| formula | space group | case | theory | remark | result |
|---|---|---|---|---|---|
| Fe2MnSi3 | Cmmm | - | DFT (PBEsol) | - | net magnetic moment μ 0.67 μB per atom |
| In2Au8Mg | Immm | - | r2SCAN meta-GGA | - | C_abs/V of a small sphere in water (400–700 nm) 22 μm²/μm³; C_abs/V of a small sphere in water (700–1350 nm) 1.9 μm²/μm³ |
| Zn4CdO5 | I-4m2 | - | r2SCAN meta-GGA | - | shear modulus of elasticity 32.5 GPa; elastic modulus 90.6 GPa; transverse contraction ratio 0.39; mass density 5.99 g/cc; B 140 GPa; universal elastic anisotropy (A_U) 1.6 |
| TaLaSi | P4/nmm | - | r2SCAN meta-GGA | - | cohesive energy 6.09 eV per atom; mass density 8.28 g/cc; formation energy E_f calculated with spin–orbit coupling (SOC) -0.573 eV per atom |
| BiInZr4N2 | P-6m2 | - | r2SCAN meta-GGA | metallic, and in good metals electrons carry most of the heat | B/G 3.20; longitudinal sound velocity 4.78 km s⁻¹; shear wave velocity 2.25 km s⁻¹; v_m 2.53 km s⁻¹; θ_Debye 288 K; κ_min 0.76 W/m·K |
| Al9Ir2Cs | P4/mbm | - | r2SCAN meta-GGA | - | cell volume per atom 22.0 Å³/atom |
| SnHfO4 | I41/amd | - | HSE06 hybrid DFT | - | lowest optical-branch frequency at the BZ center (negative for an imaginary mode) 82.78 cm⁻¹ |
| Ni3Al2 | Fdd2 | Pt substituting for Ni (site 1 of 2), 1 in 18 | r2SCAN+rVV10 | - | average DOS within approximately ±0.4 eV of the Fermi level 0.603 states/eV per atom |